Calculated properties

According to HSE06 hybrid DFT, WSiO₅ in C2/c has an electronic permittivity of 3.98, a lowest optical vibration at Γ of -236 cm⁻¹ and a highest vibration at Γ, with the longitudinal shift of 1160 cm⁻¹.
According to r2SCAN+DMFT at 600 K with a fixed double counting, paramagnetic, GaBe₄Co in F4̄3m (double counting: fixed, bands: r2scan, kelvin: 600) has a paramagnet's gap by DMFT of 0.0 eV, a mass enhancement by DMFT of 1.25, an electronic heat capacity coefficient γ by DMFT, per formula unit of 3.4 mJ/(mol K²), a paramagnet's largest lasting local moment along one axis by DMFT of 0.08 μB and a largest instantaneous local moment along one axis by DMFT of 1.29 μB.
According to r2SCAN meta-GGA, OsPuB₂ in Pnma has a states at Fermi level with spin-orbit coupling of 0.38 per eV per atom.
At the WC level, Co₂LaGe₂ in I4/mmm (in the unit cell of LaAu₂Ge₂) shows a density of states within about 0.2 eV of the Fermi level of 0.782 states/eV per atom, a spin polarisation near the Fermi level of 15.05 % and a largest spin moment on one atom of 0.813 μB.
At the r2SCAN meta-GGA level, CeAgRbF₆ in P312 shows an energy above hull of 83 meV/atom, a cohesive energy of 4.55 eV/atom and a density of 3.86 g/cm³.
According to r2SCAN+rVV10, amorphous Te-Ge-Sb-Se (13 at.% Ge, 9 at.% Sb and 7 at.% Se, balance Te) (remark: a learned potential made the glass) has a harmonic heat capacity (100 K) of 0.174 J/(g K), a harmonic heat capacity (150 K) of 0.194 J/(g K), a harmonic heat capacity (200 K) of 0.202 J/(g K), a harmonic heat capacity (250 K) of 0.206 J/(g K), a harmonic heat capacity (300 K) of 0.208 J/(g K) and a harmonic heat capacity (400 K) of 0.211 J/(g K).
At the r2SCAN meta-GGA level, RhYGe₂ in Immm shows a volume of 18.8 Å³ per atom.
At the r2SCAN+rVV10 level, U₃CdRb₂S₈ in R3m shows a formation energy of -1.57 eV per atom.
According to r2SCAN+rVV10, AgYTe₂ in P3m1 has a hole mass (in the ab plane) of 0.71 m_e and a hole mass (along c) of 0.35 m_e.
According to r2SCAN meta-GGA, Eu₃S₄ in I4̄3d has a spin polarisation of current of 100 %.
At the r2SCAN with HSE06 band edges level, an oxygen vacancy defect (VO) in AlLaO₃ in Cmcm (8f lattice site located at 0, 0.31, 0.09) shows a unpaired electrons (charge +2) of 0.00, a unpaired electrons (charge +1) of 1, a unpaired electrons (charge 0) of 0.00, a unpaired electrons (charge -1) of 1 and a unpaired electrons (charge -2) of 2.
At the HSE06 hybrid DFT level, Nd₃Si₂S₈Br in C2/c (remark: 4f levels left out) shows a theoretical least direct gap of 3.68 eV and a theoretical band gap with spin-orbit coupling of 3.62 eV.
At the r2SCAN+rVV10 level, La₄Sb₃Se in P2/c shows a plasma frequency of 3.05 eV, a rms Fermi velocity of 6.38 ×10⁵ m/s, a resistivity times mean free path of 34.4 ×10⁻¹⁶ Ω m², a lowest plasma frequency of 2.97 eV, a highest plasma frequency of 3.14 eV and a resistivity times mean free path along best axis of 32.6 ×10⁻¹⁶ Ω m².
At the r2SCAN meta-GGA level, ZnGeO₃ in Ibam (remark: doubtful) shows a hole mass (harmonic mean over directions) of 1.535 m_e.
At the r2SCAN+rVV10 level, C4H8N2OS in P21/c shows an electron mass (along b) of 2.1 m_e, an electron mass (at 25° from the normal to the bc plane) of 2.4 m_e and an electron mass (at 3° from [10−1]) of 7.0 m_e.
At the r2SCAN+rVV10 level, 2H-PbI₂ shows a vibrational free energy (50 K) of 9 meV/atom, a vibrational free energy (100 K) of -4 meV/atom, a vibrational free energy (200 K) of -45 meV/atom, a vibrational free energy (298 K) of -98 meV/atom, a vibrational free energy (600 K) of -307 meV/atom and a vibrational free energy (1000 K) of -644 meV/atom.
According to r2SCAN meta-GGA, RuReV₄ in P4/mmm has a resistivity times mean free path along worst axis of 12.3 ×10⁻¹⁶ Ω m².
According to r2SCAN+U, CrAgF₆ in P1̄ has an elastic constant (C24) of -6.6 GPa, an elastic constant (C25) of 12.2 GPa, an elastic constant (C26) of -1.5 GPa, an elastic constant (C34) of 12.6 GPa, an elastic constant (C35) of -6.9 GPa and an elastic constant (C36) of -1.5 GPa.
At the mBEEF level, Au₄Ti in I4/m ((110) biaxial strain, ε∥ = +2.4%, ε⊥ = 0) (remark: doubtful: the average over energy may be far from the value at the Fermi level itself, and can even change the other way) shows a density of states within about 0.2 eV of the Fermi level of 0.602 states/eV per atom.
At the r2SCAN+rVV10 level, Al₂Cu₅Te₇ in C2 shows a states at the Fermi level of 0.52 per eV per atom.
At the r2SCAN meta-GGA level, ordered In₀.₅Al₀.₅Bi in I4̄2d (in the unit cell of InGaBi₂) shows a lowest optical phonon at the zone centre (negative if imaginary) of 31.58 cm⁻¹.
At the r2SCAN meta-GGA level, PdSc₂Ge₂ in C2/m shows a net magnetic moment of 0.09 μB per atom.
At the HSEsol level, Ga2AlAs3 in Cmc21 shows a volume of 22.4 Å³ per atom.
According to r2SCAN + spin-orbit coupling, Na3YBi2Se6 in C2/m has a r2SCAN gap with the coupling of 1.52 eV.
At the r2SCAN meta-GGA level, InAuBaGe₂ in I4mm (in the unit cell of BaAuAlGe₂) shows a mean distance to the nearest neighbour of 2.775 Å and a mean distance from the In site to its 5 nearest neighbours of 2.730 Å.
According to r2SCAN+rVV10, Zr₂Y₃N₄ in P3̄m1 has a field gradient Vzz (Zr) of 1.01 ×10²¹ V/m², a field gradient's asymmetry (Zr) of 0.00, a quadrupole coupling size (Zr) of 4.29 MHz and a highest NQR line (Zr) of 1.29 MHz.
According to r2SCAN meta-GGA, Mg4PdBi in C2/c has a unscreened plasma energy of free electrons of 3.54 eV, a least unscreened plasma energy over polarisations of 2.88 eV, a lowest plasmon of 11.30 eV, a plasmonic quality −ε1/ε2 at 633 nm of 0.31, a sunlight absorbed by an opaque piece of 36 % and a daylight through a 10 nm film of 20 %.
At the r2SCAN meta-GGA level, HgLi₂GeO₄ in I4̄2m shows an energy above hull of 20 meV/atom, a cohesive energy of 4.04 eV/atom, a density of 6.20 g/cm³ and a formation energy with spin-orbit coupling of -1.679 eV/atom.
According to r2SCAN meta-GGA, wurtzite MgS has a highest zone-centre vibration of the computed cell of 354.5 cm⁻¹.
At the HSE06 hybrid DFT level, Al on Zr's site in CaZrV2O8 in I-4m2 shows a transition level above valence band (0/-1) of 1.02 eV and a transition level below conduction band (0/-1) of 2.96 eV.
At the r2SCAN+rVV10 level, Bi₂SnSr in P4/mmm shows a formation energy of -0.46 eV per atom.
At the r2SCAN meta-GGA level, NbLiO₃ in C2/c shows a gap slope with pressure of 15.4 meV/GPa, a theoretical gap slope with log volume of -1.07 eV, a theoretical least direct gap slope with log volume of -0.64 eV and a hydrostatic bulk modulus of 69.9 GPa. Experimentally, NbLiO3 (trigonal, R3c) has a bulk modulus of 117.38 GPa (single crystal, 298 K, Hill average of single-crystal constants, adiabatic, ultrasonic pulse).